Li-Ni-Sn compound Li2NiSn in #216 by r²SCAN, from the optical spectrum -> plasma frequency of the Drude term 6.57 eV
PdSb2 in Fm-3m, wavelength: 633, thickness: 10 by PBEsol, from the optical spectrum -> plasma frequency of the Drude term 4.93 eV
Y-Mg-Zn compound Y2MgZn2 in #139, wavelength: 250, thickness: 10 by r²SCAN, from the optical spectrum -> plasma frequency of the Drude term 3.54 eV
hafnium vanadium phosphide (HfVP) in #139, wavelength: 450, thickness: 10 by PBEsol, from the optical spectrum -> plasma frequency of the Drude term 3.55 eV
Li-Zn-Ga compound LiZnGa in #187, wavelength: 300, thickness: 10 by PBEsol, from the optical spectrum -> plasma frequency of the Drude term 6.93 eV
Cs-Au-Hg compound Cs3AuHg in #161, wavelength: 633, thickness: 200 by r²SCAN, from the optical spectrum -> plasma frequency of the Drude term 1.32 eV
Cs2Hg3PbBi4 in P4mm by r²SCAN+rVV10, from the optical spectrum -> plasma frequency of the Drude term 3.97 eV
Mg-Zn-In compound Mg2ZnIn in #225 by r²SCAN, from the optical spectrum -> plasma frequency of the Drude term 8.94 eV
Heusler SnNi2Sc in #225 by r²SCAN, from the optical spectrum -> plasma frequency of the Drude term 4.01 eV
Ba-Hg-Cd-Zn compound BaHg2CdZn in #129 by r²SCAN, from the optical spectrum -> plasma frequency of the Drude term 4.85 eV
lanthanum cobalt boride (LaCo2B2) in #139, wavelength: 633, thickness: 10 by r²SCAN, from the optical spectrum -> plasma frequency of the Drude term 3.83 eV
magnesium germanide (Mg3Ge) in #225, wavelength: 250, thickness: 10 by PBEsol, from the optical spectrum -> plasma frequency of the Drude term 7.18 eV
Ca-Cd-In compound CaCd3In4 in #123, wavelength: 532, thickness: 10 by PBE, from the optical spectrum -> plasma frequency of the Drude term 6.35 eV
K-Na-Sn compound KNaSn in #194, wavelength: 1064, thickness: 10 by PBEsol, from the optical spectrum -> plasma frequency of the Drude term 4.62 eV
barium magnesium telluride (Ba4Mg21Te5) in #150, wavelength: 633, thickness: 10 by r²SCAN+rVV10, from the optical spectrum -> plasma frequency of the Drude term 2.34 eV
Li7TlSe2 in I4/mmm, wavelength: 633, thickness: 10 by PBE, from the optical spectrum -> plasma frequency of the Drude term 3.26 eV